| compound | space group | system | theory | remark | result |
|---|---|---|---|---|---|
| Ba3Bi2O8 | R-3m | holes | r2SCAN + spin-orbit coupling | - | Seebeck coefficient at 600 K (doping 1e+18 per cm³) 726 μV/K; Seebeck coefficient at 600 K (doping 1e+19 per cm³) 528 μV/K; Seebeck coefficient at 600 K (doping 1e+20 per cm³) 334 μV/K; Seebeck coefficient at 600 K (doping 1e+21 per cm³) 170 μV/K |
| Sr2Zn2As3 | C2/m | free holes | r2SCAN + spin-orbit coupling | The undoped crystal's own electrons and holes change the coefficient by 10 μV/K or more up to 10¹⁹ per cm³ at 600 K and up to 10¹⁹ at 900 K, and the second set's often at heavier doping and lower temperature too. Those values hang on the gap, and on giving electrons and holes the same relaxation time. r2SCAN usually makes a gap too narrow. HSE06 gives these bands a gap of 0.65 eV | Seebeck coefficient at 600 K (doping 1e+18 per cm³) 69 μV/K; Seebeck coefficient at 600 K (doping 1e+19 per cm³) 311 μV/K; Seebeck coefficient at 600 K (doping 1e+20 per cm³) 159 μV/K; Seebeck coefficient at 600 K (doping 1e+21 per cm³) 15 μV/K |
| Ga2Ge2O7 | P21/c | conduction electrons | HSE06 + spin-orbit coupling | - | Seebeck coefficient at 600 K (doping 1e+18 per cm³) -438 μV/K; Seebeck coefficient at 600 K (doping 1e+19 per cm³) -245 μV/K; Seebeck coefficient at 600 K (doping 1e+20 per cm³) -87 μV/K |
| TlAgSe | Pnma | electrons | r2SCAN + spin-orbit coupling | The undoped crystal's own electrons and holes change the coefficient by 10 μV/K or more up to 10¹⁹ per cm³ at 900 K, and the second set's often at heavier doping and lower temperature too. Those values hang on the gap, and on giving electrons and holes the same relaxation time. r2SCAN usually makes a gap too narrow. HSE06 gives these bands a gap of 0.99 eV | Seebeck coefficient at 600 K (doping 1e+18 per cm³) -550 μV/K; Seebeck coefficient at 600 K (doping 1e+19 per cm³) -356 μV/K; Seebeck coefficient at 600 K (doping 1e+20 per cm³) -180 μV/K; Seebeck coefficient at 600 K (doping 1e+21 per cm³) -80 μV/K |
| Cu2InGaSe4 | I-42m | electrons | HSE06 + spin-orbit coupling | - | Seebeck coefficient at 600 K (doping 1e+18 per cm³) -295 μV/K; Seebeck coefficient at 600 K (doping 1e+19 per cm³) -128 μV/K; Seebeck coefficient at 600 K (doping 1e+20 per cm³) -65 μV/K |
| YGaO3 | C2/c | conduction electrons | r2SCAN + spin-orbit coupling | - | Seebeck coefficient at 600 K (doping 1e+18 per cm³) -475 μV/K; Seebeck coefficient at 600 K (doping 1e+19 per cm³) -280 μV/K; Seebeck coefficient at 600 K (doping 1e+20 per cm³) -111 μV/K |
| PbP7 | P21/c | free holes | r2SCAN + spin-orbit coupling | The undoped crystal's own electrons and holes change the coefficient by 10 μV/K or more up to 10¹⁸ per cm³ at 900 K, and the second set's often at heavier doping and lower temperature too. Those values hang on the gap, and on giving electrons and holes the same relaxation time. r2SCAN usually makes a gap too narrow. HSE06 gives these bands a gap of 1.21 eV | Seebeck coefficient at 600 K (doping 1e+18 per cm³) 573 μV/K; Seebeck coefficient at 600 K (doping 1e+19 per cm³) 376 μV/K; Seebeck coefficient at 600 K (doping 1e+20 per cm³) 190 μV/K; Seebeck coefficient at 600 K (doping 1e+21 per cm³) 38 μV/K |
| Ba4InNbO8 | Cmmm | free holes | r2SCAN + spin-orbit coupling | - | Seebeck coefficient at 600 K (doping 1e+18 per cm³) 800 μV/K; Seebeck coefficient at 600 K (doping 1e+19 per cm³) 602 μV/K; Seebeck coefficient at 600 K (doping 1e+20 per cm³) 406 μV/K; Seebeck coefficient at 600 K (doping 1e+21 per cm³) 224 μV/K |